Simulation summary

BEEF-vdW run on (100)-oriented Hf5N4 surface (space group I4/m), film thickness 14.2 Å (remark: doubtful: it includes the strain energy of another functional's geometry) finished: surface energy = 2.20 J m⁻²
HSEsol run on (10-10)-oriented Pd2Bi surface (space group P-62m), film thickness 6.7 Å (remark: doubtful: it includes the strain energy of another functional's geometry) finished: surface energy = 1.03 J m⁻²
r2SCAN+rVV10 run on (110)-oriented SrCa(CO3)2 surface (space group Pmc21) finished: surface energy = 0.78 J m⁻²
r²SCAN run on (112)-oriented Sr2TiGeO6 surface (space group P4/mmm) finished: surface energy = 1.20 J m⁻²
r²SCAN run on Ti3ZnN (space group Cmcm), (130) surface finished: surface energy = 2.05 J m⁻²
r²SCAN run on LiDySn (space group P63mc), (10-10) surface, ending in 2 Dy over Li2Sn2 finished: surface energy = 1.27 J m⁻²
r²SCAN run on (11-20)-oriented Fe3Bi surface (space group P63/mmc) finished: surface energy = 0.85 J m⁻²
r²SCAN run on (11-21)-oriented MgPt2Si surface (space group P63/mmc) finished: surface energy = 1.46 J m⁻²
r²SCAN run on (01-11)-oriented Sr9Lu3ScGa2O18 surface (space group P-3) finished: surface energy = 1.20 J m⁻²
r²SCAN run on (210)-oriented Ca7YF16 surface (space group Fm-3m) (remark: may be polar) finished: surface energy = 0.64 J m⁻²
r2SCAN+rVV10 run on (401)-oriented TlAg3In2S6 surface (space group C222) finished: surface energy = 0.55 J m⁻²
optPBE-vdW run on (100)-oriented CaCo2Sb2 surface (space group I4/mmm), film thickness 8.5 Å (remark: doubtful: it includes the strain energy of another functional's geometry) finished: surface energy = 0.90 J m⁻²
r2SCAN+rVV10 run on CsGeSe2 (space group C2/m), (310) surface finished: surface energy = 0.31 J m⁻²
PET-OMat-S (machine-learned potential) run on (010)-oriented Zr4Co surface (space group Ibam), film thickness 18.9 Å finished: surface energy = 1.34 J m⁻²
HSE run on (001)-oriented LiPoO2Br surface (space group P21/m), film thickness 7.2 Å finished: surface energy = 0.76 J m⁻²
r²SCAN run on (110)-oriented NaCaMgAlSi4O12 surface (space group C2) (remark: may be polar) finished: surface energy = 1.25 J m⁻²